Computed values

According to r2SCAN, B₃Al₂P₂Sb₃ (R3m, no. 160) has a volume of the unit cell (hexagonal axes, Z = 3) of 575.0 Å³.

According to r2SCAN+rVV10, TiV₂MoO₁₀ (P2₁, no. 4) has a volume of the conventional unit cell of 418.6 Å³, a number of formula units Z of 2 and a volume per atom of 14.95 Å³.

According to PET-OMAD-S (machine-learned potential), Ba2Cu2STeSe (Cm) has a unit-cell volume of 351.9 Å³ and a number of formula units Z of 2.

At the PET-MAD-S 1.6 (machine-learned potential) level, TiIrSi (P6̄2m, no. 189) shows a cell volume V (Z = 3) of 129.2 Å³ and a volume per atom of 14.36 Å³.

According to r2SCAN, FeSbTe (P2₁/c, no. 14) has a volume of the conventional unit cell of 256.3 Å³ and a number of atoms in the cell of 12.

At the r2SCAN level, V₄W₄Mo₅ (C2/m, no. 12) shows a cell volume V (Z = 2) of 389.2 Å³ and a volume per atom of 14.97 Å³.

According to PBE, columbite TiO₂ has a volume of the conventional unit cell of 126.1 Å³, a number of atoms in the cell of 12 and a volume per atom of 10.50 Å³.

According to r2SCAN, Ir₆Be₅Si (Immm, no. 71) has a cell volume of 267.1 Å³ and a number of formula units Z of 2.

At the r2SCAN level, PbGa₂O₄ (Ama2, no. 40) shows a conventional cell volume of 424.2 Å³ and a number of formula units Z of 4.

At the rSCAN level, B1 NaBr shows a unit cell volume (Z = 4) of 210.1 Å³.

According to r2SCAN+SOC, Ru2Al3 (I4/mmm) has a unit cell volume (Z = 2) of 135.2 Å³.

According to HSE06, BaCa₂InO₄F (I4/mcm, no. 140) has a volume of the unit cell (Z = 4) of 532.2 Å³.

At the PET-OMat-S (machine-learned potential) level, MoNiSi₄ (C2/m, no. 12) shows a unit cell volume (Z = 2) of 175.0 Å³ and a volume per atom of 14.58 Å³.

According to r2SCAN, AuAgSn (F4̄3m, no. 216) has a unit cell volume of 267.9 Å³ and a number of atoms in the cell of 12.

At the PET-OMat-S (machine-learned potential) level, Hf₂MnFeRu₄ (I4/mmm, no. 139) shows a unit-cell volume (Z = 2) of 243.8 Å³.

At the r2SCAN+U level, double perovskite La₂NiTiO₆ shows a unit cell volume (20 atoms) of 244.0 Å³.

At the r2SCAN+rVV10 level, Zn5S2Se2Te (R3m) shows a unit cell volume (hexagonal axes) of 667.6 Å³ and a number of formula units Z of 3.

At the PBEsol level, K₂ZnF₂Cl₂ (I4/mmm, no. 139) shows a unit cell volume of 314.9 Å³ and a number of formula units Z of 2.

According to vdW-DF-cx, D022 TiAl₃ has a unit cell volume (Z = 2) of 126.7 Å³.

According to r2SCAN, Ba₄Ni₃CoS₈ (Amm2, no. 38) has a cell volume V of 722.9 Å³ and a number of formula units Z of 2.

According to r2SCAN, SnPbSSe (P2/m) has a unit cell volume of 216.2 Å³ and a number of formula units Z of 2.

At the r2SCAN level, BaSrHfS4 (Cmmm) shows a cell volume V of 748.9 Å³, a number of atoms in the cell of 28 and a volume per atom of 26.75 Å³.

According to PET-OMat-S (machine-learned potential), MgGeP₂ (Fdd2, no. 43) has a volume of the conventional unit cell of 722.5 Å³ and a number of formula units Z of 8.

At the PBE level, Cu2Au7Zn3 (P-62m) shows a unit cell volume of 195.4 Å³ and a number of formula units Z of 1.

At the SevenNet-0 (machine-learned potential) level, CoNi₄Al₃ (Cmmm, no. 65) shows a unit cell volume (Z = 2) of 186.8 Å³.

At the r2SCAN level, ZnAlSbTe (Pmn2₁, no. 31) shows a unit-cell volume (Z = 2) of 232.2 Å³.

At the PET-OMat-S (machine-learned potential) level, Zn₂Sn₂NAs₃ (P1, no. 1) shows a volume of the unit cell (Z = 1) of 179.8 Å³ and a volume per atom of 22.48 Å³.

At the MS2 level, V2GeC (P63/mmc) shows a unit cell volume (8 atoms) of 92.64 Å³.

At the PBEsol level, Ca3Ag2Ga (Cmmm) shows a unit cell volume of 286.8 Å³, a number of formula units Z of 2 and a volume per atom of 23.90 Å³.

At the SevenNet-l3i5 (machine-learned potential) level, LiAg₂Ge (Fm3̄m, no. 225) shows a unit cell volume (16 atoms) of 267.1 Å³.

According to PBEsol, CaBPF₁₀ (P6̄2m, no. 189) has a conventional cell volume (39 atoms) of 477.5 Å³.

At the HSE06 level, Rb₈Mn₄F₁₉ (Pm3̄m, no. 221) shows a unit cell volume of 595.2 Å³ and a number of formula units Z of 1.